Calculated properties

Crystal; Symmetry; Functional; Result
AlB2-type TaB2; P6/mmm; vdW-DF-cx; "unit cell volume 27.43 Å³; number of atoms in the cell 3; volume per atom 9.145 Å³"
Ba2GeO6Th; P63/mmc; r²SCAN; volume of the conventional unit cell (40 atoms) 632.4 Å³
ThCr2Si2-type Co2NpSi2; -; r²SCAN; unit cell volume (10 atoms) 147.3 Å³
orthorhombic Sb2Se3; Pnma; r²SCAN; "cell volume 586.0 Å³; number of atoms in the cell 20"
AlCu2LaMg; I-4m2; GGA-PBEsol; volume of the conventional unit cell (10 atoms) 192.6 Å³
Fe3MnN5Si; Cc; r²SCAN; cell volume (40 atoms) 438.0 Å³
SrCrF6; P312; r²SCAN; unit cell volume (Z = 1) 124.0 Å³
CrMn4Si3; I4/mcm; SevenNet-0 (machine-learned potential); cell volume (Z = 4) 378.1 Å³
AgCu3Pb2S4Se2; P1; GGA-PBEsol; "cell volume 270.3 Å³; number of atoms in the cell 12"
CaGe6N8; Imm2; PET-MAD-S 1.6 (machine-learned potential); "unit cell volume 411.1 Å³; number of atoms in the cell 30; volume per atom 13.70 Å³"
Mn3Ru; Cmcm; r²SCAN; "unit cell volume 222.1 Å³; number of atoms in the cell 16"
O4SiTi; I-4; MACE-MPA-0 (machine-learned potential); unit cell volume (Z = 2) 231.6 Å³
Cu2GeTe3; Imm2; r2SCAN+SOC; "unit cell volume 322.4 Å³; number of atoms in the cell 12; volume per atom 26.87 Å³"
Sb6S3Se2Te4; Cm; r2SCAN+D3(BJ); "unit cell volume (Z = 2) 873.3 Å³; volume per atom 29.11 Å³"
Sc5PdSi4; P4/mmm; r²SCAN; volume of the conventional unit cell (10 atoms) 179.2 Å³
InNb6Te8; P-6; r²SCAN; "cell volume (Z = 1) 371.6 Å³; volume per atom 24.77 Å³"
STe5; C2; r2SCAN+rVV10; "unit cell volume 391.4 Å³; number of atoms in the cell 12; volume per atom 32.62 Å³"
AgAu2Bi; P-6m2; PET-OMat-S (machine-learned potential); "unit cell volume 94.96 Å³; number of atoms in the cell 4"
CoAgCu6; P2/m; SevenNet-l3i5 (machine-learned potential); "volume of the conventional unit cell 100.4 Å³; number of formula units Z 1"
LiAgAl2; P4/mmm; r²SCAN; "unit cell volume 63.16 Å³; number of formula units Z 1"
AlAsInP; R3m; PET-OMat-S (machine-learned potential); "cell volume (hexagonal axes) 298.9 Å³; number of formula units Z 3; volume per atom 24.91 Å³"
FeTh3; Cmcm; DFT-LDA; "conventional cell volume 389.0 Å³; number of atoms in the cell 16; volume per atom 24.31 Å³"
Au5Cs8I; I-4; r²SCAN; volume of the unit cell (Z = 2) 1310 Å³
TaW3; P2/m; EAM (force field); "volume of the conventional unit cell 65.17 Å³; number of formula units Z 1"
Ba2O8SnTi2; C2/m; vdW-DF3-opt1; "unit cell volume (Z = 2) 391.8 Å³; volume per atom 15.07 Å³"
HfIr; P21/m; r²SCAN; volume of the unit cell (4 atoms) 70.52 Å³
InLuO8Ta2; P2; r²SCAN; "unit cell volume 147.3 Å³; number of formula units Z 1"
Pb2CdZnSe4; Pm; GGA-PBEsol; "cell volume 243.0 Å³; number of atoms in the cell 8"
Mg2SrTb2; I4/mmm; GGA-PBE; "conventional cell volume 317.1 Å³; number of formula units Z 2"
GaIn2N3; P-4m2; r²SCAN; "unit-cell volume 169.0 Å³; number of formula units Z 2"
MgCd3Te2S2; Fmm2; HSE; "cell volume V (32 atoms) 943.7 Å³; volume per atom 29.49 Å³"
As3CsMg2Pb2; Pmmm; PET-MAD-S 1.6 (machine-learned potential); "unit-cell volume 254.1 Å³; number of formula units Z 1"